Task: estimate the r²SCAN+rVV10 with HSE06 band edges result for interstitial H in CsHoZnTe3 (space group Cmcm) (in the growth that favours it most) (remark: further charges may be stable).
Answer: defect formation energy at the valence band maximum (q = +1) 1.17 eV and defect formation energy at the valence band maximum (q = -1) 2.97 eV

Q: What does r²SCAN with HSE06 band edges give for the point defect O$_\text{i}$ in lithiowodginite (LiTa$_{3}$O$_{8}$) (optimal growth conditions for forming the defect)?
A: The defect formation energy at the valence band maximum (q = +2) is 0.11 eV, the defect formation energy at the valence band maximum (q = +1) is 1.25 eV, the defect formation energy at the valence band maximum (q = 0) is 3.02 eV and the defect formation energy at the valence band maximum (q = -2) is 7.79 eV.

Q: What does r²SCAN with HSE06 band edges give for the point defect Si$_\text{P}$ in MgCuP (space group Pnma, no. 62) (optimal growth conditions for forming the defect)?
A: The defect formation energy at the valence band maximum (q = 0) is 1.52 eV and the defect formation energy at the valence band maximum (q = -1) is 1.53 eV.

Task: estimate the r²SCAN+rVV10 with HSE06 band edges result for the point defect F$_\text{Se}$ in olivine-type Ca$_{2}$SiSe$_{4}$ (growth environment most conducive to this defect, lattice site 4c (0.41, 0.25, 0.25)) (remark: further charges may be stable).
Answer: defect formation energy at the valence band maximum (q = +1) -0.15 eV, defect formation energy at the valence band maximum (q = 0) 1.94 eV and defect formation energy at the valence band maximum (q = -1) 3.87 eV

Q: What does r²SCAN+rVV10 with HSE06 band edges give for the point defect Si$_\text{Al}$ in AuAlTe$_{2}$ (space group Ibam, no. 72) (optimal growth conditions for forming the defect)?
A: The defect formation energy at the valence band maximum (q = +1) is -0.03 eV, the defect formation energy at the valence band maximum (q = 0) is 1.14 eV and the defect formation energy at the valence band maximum (q = -1) is 2.61 eV.

Task: estimate the r²SCAN with HSE06 band edges result for the point defect V$_\text{S}$ in AgNiSbS$_{3}$ (space group P2$_{1}$2$_{1}$2$_{1}$, no. 19) (4a position (0.16, 0.12, 0.91), optimal growth conditions for forming this defect) (remark: further charges may be stable).
Answer: defect formation energy at the valence band maximum (q = 0) 1.17 eV

Task: estimate the r²SCAN with HSE06 band edges result for Ga on Si's site in TiFeRuSi (space group F-43m) (in the growth that favours it most).
Answer: defect formation energy at the valence band maximum (q = 0) 0.38 eV and defect formation energy at the valence band maximum (q = -1) 0.38 eV

Q: What does r²SCAN+rVV10 with HSE06 band edges give for the point defect Zr$_\text{La}$ in La$_{3}$CuSiSe$_{7}$ (space group P6$_{3}$, no. 173) (optimal growth conditions for forming the defect)?
A: The defect formation energy at the valence band maximum (q = +1) is -0.15 eV, the defect formation energy at the valence band maximum (q = 0) is 1.49 eV and the defect formation energy at the valence band maximum (q = -1) is 4.06 eV.

Task: estimate the r²SCAN with HSE06 band edges result for the point defect Cl$_\text{O}$ in rhombohedral lanthanum oxide fluoride (optimal growth conditions for forming the defect).
Answer: defect formation energy at the valence band maximum (q = +1) -2.53 eV

Q: What does r²SCAN with HSE06 band edges give for the point defect O$_\text{P}$ in InSiP$_{3}$ (space group Pnma, no. 62) (growth environment most conducive to this defect, lattice site 4c (0.13, 0.25, 0.1))?
A: The defect formation energy at the valence band maximum (q = +1) is 1.75 eV and the defect formation energy at the valence band maximum (q = 0) is 2.24 eV.

Task: estimate the r²SCAN with HSE06 band edges result for P on Si's site in Na2Ca3Si6O16 (space group P-1) (site 2i at 0.29 0.92 0.65, in the growth that favours it most).
Answer: defect formation energy at the valence band maximum (q = +1) -2.48 eV and defect formation energy at the valence band maximum (q = -1) 7.48 eV

Q: What does r²SCAN with HSE06 band edges give for the point defect Mg$_\text{Li}$ in RbLiMoO$_{4}$ (lithium rubidium molybdate) (space group Cc, no. 9) (optimal growth conditions for forming the defect) (remark: further charges may be stable)?
A: The defect formation energy at the valence band maximum (q = +1) is -3.28 eV and the defect formation energy at the valence band maximum (q = 0) is 1.94 eV.

Q: What does r²SCAN with HSE06 band edges give for the point defect Cl$_\text{S}$ in Cu$_{3}$PS$_{4}$ (copper(I) tetrathiophosphate) (space group Pmn2$_{1}$, no. 31) (Wyckoff site 4b, x = 0.24, y = 0.67, z = 0.62, growth conditions minimizing the defect formation energy) (remark: further charges may be stable)?
A: The defect formation energy at the valence band maximum (q = -1) is 2.21 eV.

Task: estimate the r²SCAN with HSE06 band edges result for F on O's site in CaTiTeO6 (space group P312) (in the growth that favours it most).
Answer: defect formation energy at the valence band maximum (q = +1) -1.82 eV and defect formation energy at the valence band maximum (q = -1) 4.95 eV

Task: estimate the r²SCAN with HSE06 band edges result for the point defect N$_\text{S}$ in Cu$_{4}$CdZnSn$_{2}$S$_{8}$ (space group P$\bar{4}$2m, no. 111) (4n site at (0.26, 0.26, 0.63), growth conditions most favorable to the defect).
Answer: defect formation energy at the valence band maximum (q = 0) 3.26 eV and defect formation energy at the valence band maximum (q = -1) 3.32 eV

Q: What does r²SCAN+rVV10 with HSE06 band edges give for the point defect Se$_\text{i}$ in BaB$_{2}$Se$_{4}$ (space group Cccm, no. 66) (optimal growth conditions for forming the defect)?
A: The defect formation energy at the valence band maximum (q = +2) is -0.34 eV, the defect formation energy at the valence band maximum (q = +1) is 0.41 eV, the defect formation energy at the valence band maximum (q = 0) is 0.87 eV, the defect formation energy at the valence band maximum (q = -1) is 3.15 eV and the defect formation energy at the valence band maximum (q = -2) is 6.00 eV.

Q: What does r²SCAN+rVV10 with HSE06 band edges give for the point defect Pb$_\text{i}$ in clausthalite (lead monoselenide) (optimal growth conditions for forming the defect) (remark: further charges may be stable)?
A: The defect formation energy at the valence band maximum (q = +2) is 1.18 eV, the defect formation energy at the valence band maximum (q = +1) is 1.90 eV and the defect formation energy at the valence band maximum (q = 0) is 2.62 eV.

Task: estimate the r²SCAN with HSE06 band edges result for the point defect Al$_\text{Si}$ in K$_{6}$Si$_{2}$O$_{7}$ (space group P2$_{1}$/c, no. 14) (optimal growth conditions for forming the defect) (remark: further charges may be stable).
Answer: defect formation energy at the valence band maximum (q = +1) 1.07 eV, defect formation energy at the valence band maximum (q = 0) 0.44 eV and defect formation energy at the valence band maximum (q = -1) 2.74 eV

Q: What does r²SCAN+rVV10 with HSE06 band edges give for La vacancy in CaLaAgTe3 (space group P21/m) (in the growth that favours it most) (remark: further charges may be stable)?
A: The defect formation energy at the valence band maximum (q = +1) is 2.60 eV, the defect formation energy at the valence band maximum (q = -1) is 3.31 eV and the defect formation energy at the valence band maximum (q = -3) is 3.93 eV.

Q: What does r²SCAN with HSE06 band edges give for the point defect H$_\text{i}$ in Ba$_{2}$Si$_{3}$O$_{8}$ (dibarium trisilicate) (space group P2$_{1}$, no. 4) (optimal growth conditions for forming the defect)?
A: The defect formation energy at the valence band maximum (q = +1) is -2.20 eV and the defect formation energy at the valence band maximum (q = -1) is 6.17 eV.

Task: estimate the r²SCAN with HSE06 band edges result for the point defect O$_\text{P}$ in Sr$_{3}$Ga$_{2}$P$_{4}$ (space group C2/c, no. 15) (8f site at (0.16, 0.08, 0.58), most favorable growth conditions for the defect).
Answer: defect formation energy at the valence band maximum (q = +1) 0.60 eV and defect formation energy at the valence band maximum (q = -1) 2.82 eV

Q: What does r²SCAN with HSE06 band edges give for Se on O's site in Y2Hf2O5Se2 (space group I4/mmm) (site 2a at 0 0 0, in the growth that favours it most)?
A: The defect formation energy at the valence band maximum (q = 0) is 1.37 eV.

Task: estimate the r²SCAN with HSE06 band edges result for N_S in monoclinic BiGaIr2S6 (space group P2_1/m, No. 11) (lattice site 2e (0.05, 0.25, 0.8), growth environment where the defect forms most readily).
Answer: defect formation energy at the valence band maximum (q = +1) 3.64 eV, defect formation energy at the valence band maximum (q = 0) 3.19 eV and defect formation energy at the valence band maximum (q = -1) 3.23 eV

Task: estimate the r²SCAN+rVV10 with HSE06 band edges result for the point defect O$_\text{Sb}$ in BaCaMgSbP (space group Cmc2$_{1}$, no. 36) (optimal growth conditions for forming the defect).
Answer: defect formation energy at the valence band maximum (q = +1) 1.61 eV, defect formation energy at the valence band maximum (q = 0) 2.81 eV and defect formation energy at the valence band maximum (q = -1) 4.72 eV

Q: What does r²SCAN with HSE06 band edges give for Fe vacancy in filled skutterudite CeFe4P12 (space group Im-3) (in the growth that favours it most)?
A: The defect formation energy at the valence band maximum (q = +2) is 2.03 eV.

Task: estimate the r²SCAN with HSE06 band edges result for the point defect V$_\text{Se}$ in Ag$_{2}$SiSe$_{3}$ (space group P2$_{1}$/c, no. 14) (Wyckoff site 4e at 0.04, 0.75, 0.85, growth conditions giving the lowest defect formation energy) (remark: further charges may be stable).
Answer: defect formation energy at the valence band maximum (q = +2) 1.04 eV, defect formation energy at the valence band maximum (q = +1) 1.46 eV and defect formation energy at the valence band maximum (q = 0) 1.38 eV

Task: estimate the r²SCAN with HSE06 band edges result for the point defect Al$_\text{B}$ in w-boron nitride (optimal growth conditions for forming the defect).
Answer: defect formation energy at the valence band maximum (q = 0) 2.87 eV

Q: What does r²SCAN with HSE06 band edges give for the point defect Cu$_\text{Zn}$ in CuZn$_{2}$AlS$_{4}$ (space group I$\bar{4}$2m, no. 121) (optimal growth conditions for forming the defect) (remark: further charges may be stable)?
A: The defect formation energy at the valence band maximum (q = 0) is 0.18 eV and the defect formation energy at the valence band maximum (q = -1) is 1.28 eV.

Q: What does r²SCAN with HSE06 band edges give for the point defect Ag$_\text{i}$ in AgScS$_{2}$ (space group P$\bar{3}$m1, no. 164) (optimal growth conditions for forming the defect)?
A: The defect formation energy at the valence band maximum (q = +1) is -0.22 eV and the defect formation energy at the valence band maximum (q = 0) is 1.71 eV.

Q: What does r²SCAN+rVV10 with HSE06 band edges give for the point defect S$_\text{i}$ in BaPdS$_{2}$ (space group Cmcm, no. 63) (optimal growth conditions for forming the defect)?
A: The defect formation energy at the valence band maximum (q = +2) is 0.77 eV, the defect formation energy at the valence band maximum (q = +1) is 1.11 eV, the defect formation energy at the valence band maximum (q = 0) is 0.84 eV, the defect formation energy at the valence band maximum (q = -1) is 2.27 eV and the defect formation energy at the valence band maximum (q = -2) is 3.59 eV.

Task: estimate the r²SCAN with HSE06 band edges result for Mg on Be's site in MgBeSn2P4 (space group I-4) (in the growth that favours it most).
Answer: defect formation energy at the valence band maximum (q = 0) 0.05 eV and defect formation energy at the valence band maximum (q = -2) 4.36 eV

Task: estimate the r²SCAN with HSE06 band edges result for the point defect Tm$_\text{Ca}$ in Ca$_{5}$Si$_{2}$N$_{6}$ (space group C2/m, no. 12) (4i site, fractional coordinates 0.09, 0, 0.71, growth regime where this defect forms most readily) (remark: further charges may be stable).
Answer: defect formation energy at the valence band maximum (q = +1) -1.50 eV